First-principles data

| formula | space group | theory | result |
|---|---|---|---|
| trigonal YGdRb2O4 | P-3m1, No. 164 | DFT-r2SCAN | average Bader charge of Rb 0.80 e; average Bader charge of Gd 2.07 e; average Bader charge of Y 2.18 e; average Bader charge of O -1.46 e |
| hexagonal Zn3IrSc3Ge2 | P-62m, No. 189 | DFT-r2SCAN | average Bader charge of Sc 1.57 e; average Bader charge of Ir -1.78 e; average Bader charge of Zn 0.05 e; average Bader charge of Ge -1.54 e |
| monoclinic Mn2NiAg2S6 | C2/m, No. 12 | DFT-r2SCAN | average Bader charge of Ag 0.40 e; average Bader charge of Ni 0.86 e; average Bader charge of Mn 1.35 e; average Bader charge of S -0.73 e |
| rhombohedral NiSr4O6 | R-3c, No. 167 | r2SCAN+U | average Bader charge of Sr 1.56 e; average Bader charge of Ni 1.43 e; average Bader charge of O -1.28 e |
| monoclinic Ga3Rh2Ba2 | C2/m, No. 12 | DFT-r2SCAN | average Bader charge of Ba 1.12 e; average Bader charge of Rh -1.02 e; average Bader charge of Ga -0.07 e |
| tetragonal Rh6WTi | P4/mmm, No. 123 | DFT-r2SCAN | average Bader charge of Ti 1.56 e; average Bader charge of W 1.13 e; average Bader charge of Rh -0.45 e |
| Y2GaAl | Fm-3m | DFT-r2SCAN | average Bader charge of Y 1.38 e; average Bader charge of Ga -1.40 e; average Bader charge of Al -1.37 e |
| cubic Pd3Hf | Pm-3m, No. 221 | DFT-r2SCAN | average Bader charge of Hf 1.85 e; average Bader charge of Pd -0.62 e |
| orthorhombic Pt5RhTa6 | Immm, No. 71 | DFT-r2SCAN | average Bader charge of Ta 1.16 e; average Bader charge of Rh -0.82 e; average Bader charge of Pt -1.22 e |
| CsFe(SeO4)2 | P-3m1 | r2SCAN+U | average Bader charge of Cs 0.93 e; average Bader charge of Fe 2.10 e; average Bader charge of Se 3.06 e; average Bader charge of O -1.14 e |
| Zr6Cu5Zn | Immm | DFT-r2SCAN | average Bader charge of Zr 1.24 e; average Bader charge of Cu -1.27 e; average Bader charge of Zn -1.09 e |
| hexagonal Ga5RhY3 | P-62m, No. 189 | DFT-r2SCAN | average Bader charge of Y 1.60 e; average Bader charge of Rh -1.33 e; average Bader charge of Ga -0.70 e |
| La2NiBi | Pnma | r2SCAN+rVV10 | average Bader charge of La 1.23 e; average Bader charge of Ni -0.93 e; average Bader charge of Bi -1.54 e |
| tetragonal ZnCoMn2 | P4mm, No. 99 | DFT-r2SCAN | average Bader charge of Mn 0.28 e; average Bader charge of Co -0.35 e; average Bader charge of Zn -0.20 e |
| triclinic C10H8N2O8Se2V2 | P-1, No. 2 | r2SCAN+rVV10 | average Bader charge of N -1.36 e; average Bader charge of H 0.11 e; average Bader charge of V 2.08 e; average Bader charge of C 0.21 e; average Bader charge of O -1.07 e; average Bader charge of Se 2.09 e |
| triclinic C22H16Cl2CuN8O8 | P-1, No. 2 | r2SCAN+rVV10 | average Bader charge of Cu 1.18 e; average Bader charge of C 0.31 e; average Bader charge of O -1.06 e; average Bader charge of N -1.02 e; average Bader charge of H 0.12 e; average Bader charge of Cl 3.30 e |